Re3Ga (space group P63/mmc) by PBE -> crystallographic density Dx 17.45 g cm⁻³, energy above the convex hull of competing phases 86 meV atom⁻¹, energy of cohesion 6.49 eV/atom, density of states at the Fermi energy 0.85 per eV per atom
GaAl2N3 (space group P3m1), -3% biaxial strain in the (0001) plane by PBEsol -> S-wave velocity of the polycrystalline material 5.047 km s⁻¹, elastic Debye temperature θD 771.3 K